First-principles data

- Ti3SiO8 [Immm]: MACE-MPA-0 (machine-learned potential) unit cell volume (Z = 2) 238.5 Å³
- Te4As3PS2 [Cm, no. 8]: DFT (LDA) cell volume V (20 atoms) 479.9 Å³